First-principles data

We ran r2SCAN with spin–orbit coupling on PtCo2 [C2/m, #12] and found that its spin contribution to the magnetization is 1.36 T.
We ran r2SCAN with spin–orbit coupling on K2Co3S4 [Fmmm] and found that its spin contribution to the magnetization is 0.19 T.